Simulation summary

KAgCl2 (space group Pmn21) | DFT (PBEsol) | net moment 0.0 μB/atom
orthorhombic rubidium hydride (RbH) (space group #63) | r2SCAN meta-GGA | net moment 0.0 μB/atom
Lu12Re3Ru4 (space group P-6) | r2SCAN meta-GGA | net moment 0.0 μB/atom
RbInPb (space group P4/nmm) | r2SCAN meta-GGA | net moment 0.0 μB/atom